{"formula": "Ta5P6", "sg": "No. 193", "xc": "PET-OMAD-S (machine-learned potential)", "volume of the unit cell (22 atoms) [Å³]": 355.2}
{"formula": "PdFeCoNi", "sg": "Pmmm", "xc": "PBE", "cell volume (Z = 1) [Å³]": 49.43}
{"formula": "Ga2In2As3Sb", "sg": "No. 156", "xc": "r2SCAN+D3(BJ)+SOC", "unit-cell volume (8 atoms) [Å³]": 214.0}
{"formula": "Al2GaInN4", "sg": "No. 8", "xc": "PBEsol", "volume of the conventional unit cell [Å³]": 190.0, "number of formula units Z": 2}